| Formula | Space group | System | Theory | Remark | Result |
|---|---|---|---|---|---|
| ScYN2 | #123 | holes in the valence band | HSE06 + SOC | - | maximum power factor divided by relaxation time at 300 K with a Seebeck coefficient magnitude of at least 100 μV/K 9.9 ×10¹⁰ W/(m K² s) |
| RhScLa2O6(001) surface | #14 | terminated by a half layer of La2O2, with 2 O beneath, from the bulk band edges | r²SCAN | - | surface electron affinity (EA) 1.1 eV |
| GaCrCo2 | #225 | - | r²SCAN | - | intensity reflection coefficient at 450 nm 62 %; intensity reflection coefficient at 550 nm 57 %; intensity reflection coefficient at 633 nm 53 %; intensity reflection coefficient at 650 nm 52 % |
| CoZr2Si2 | #71 | - | MACE-MPA-0 (machine-learned potential) | - | lowest zone-centre optic mode frequency (negative when imaginary) 140.7 1/cm |
| Ga3AlP4 | P-4m2 | -0.75% biaxial strain in the (001) plane | PBEsol | - | energy relative to the unstrained structure 1.128 meV per atom; mean in-plane stress (negative in compression) -1.054 GPa |
| HgC4N3H5Cl2(011) surface | #11 | terminated by H (out of NH2), with H (out of HCl2), 2 C (out of C3N), CNH (out of HgC2N2H2), CN (out of C3N), Cl (out of HCl2), NH (out of NH2) and H beneath, from the bulk band edges | HSE06 | - | surface electron affinity (EA) 2.3 eV |
| GaInZn11 | #12 | - | r²SCAN | - | Zn 3d electron count per atom (filled states) 10; Zn 3d-band center vs. E_F (occupied states) -7.91 eV; In 5s electron count per atom (filled states) 1.7; In 5s-band center vs. E_F (occupied states) -4.99 eV; In 5p electron count per atom (filled states) 2.7; In 5p-band center vs. E_F (occupied states) -3.73 eV |
| NbPdPt | Cmcm | - | r²SCAN | - | avg. Bader vol. (Nb) 12.8 Å3; avg. Bader vol. (Pd) 16.0 Å3; avg. Bader vol. (Pt) 18.2 Å3 |
| SnO/MoxW1−xTe2 (x = 0.5) vdW heterojunction | - | - | r2SCAN+rVV10 with HSE06 band edges | this method failed a lab check: barrier for holes | VBM of Mo0.5W0.5Te2 relative to SnO 1.21 eV |
| Cr2Rh3Ir3 | Pmmm | - | r2SCAN + SOC | - | magnetic anisotropy energy density 1.54 MJ/m³; magneto-crystalline anisotropy energy E_MCA 0.53 meV per magnetic atom; anisotropy field 13 T; magnetic hardness parameter √(K/(μ₀M_s²)) 4.57; upper limit of the energy product 19 kJ/m³; spin magnetisation 0.31 T |
| SnRhLa | #189 | - | r²SCAN | - | energy below which phonons contribute half of the electrical resistivity at 77 K 11 meV |
| Ga4PdCr6 | #139 | - | r²SCAN | - | heat of formation -0.2 eV per atom |